DFT results

According to r²SCAN, KNaMgBr2Cl2 (space group Pnma) has a unit cell volume (Z = 4) of 907.8 Å³.